Computed values

rhombohedral NpHICl (R3m, no. 160); r2SCAN+rVV10; volume 24.6 Å³ per atom
C20H20N2O8Zn (P-1); r2SCAN+rVV10; gap slope with pressure 15.9 meV/GPa; calculated gap slope with log volume -0.33 eV; calculated least direct gap slope with log volume -0.39 eV; hydrostatic bulk modulus 20.5 GPa
KBa4Sb3O (I4/mcm); r2SCAN+rVV10; mean Bader basin volume (K) 22.9 Å³; mean Bader basin volume (Ba) 30.3 Å³; mean Bader basin volume (Sb) 53.4 Å³; mean Bader basin volume (O) 19.2 Å³
tetragonal MgTi2Pt2 (P4/mbm, no. 127); DFT-r2SCAN; electrons per atom (filled shells, Ti 3d) 2.9; band centre from the Fermi level (filled shells, Ti 3d) -2.26 eV; electrons per atom (filled shells, Pt 5d) 8.9; band centre from the Fermi level (filled shells, Pt 5d) -4.21 eV
Bi2OS2 (Cmc21), at 300 K; DFT-r2SCAN; lattice thermal conductivity 1.3 W/(m K); isotopically pure lattice thermal conductivity 1.3 W/(m K); lattice thermal conductivity in 100 nm grains 1.1 W/(m K); lattice thermal diffusivity 0.76 mm²/s; isochoric heat capacity 1.68 MJ/(m³ K); heat capacity weighted anharmonic linewidth percent of frequency 6.2
trigonal Cs4Au6S5 (P31m, no. 157); r2SCAN+rVV10 (remark: without LO-TO splitting); highest zone-center phonon frequency 354 cm⁻¹
tetragonal La2AlSi2 (P4/mbm, no. 127); DFT-r2SCAN; mean Bader charge (La) 1.26 e; mean Bader charge (Al) 0.26 e; mean Bader charge (Si) -1.39 e
triclinic Sr7Ga16PoTe16Se16 (P1, no. 1); HSEsol; formation energy -0.94 eV per atom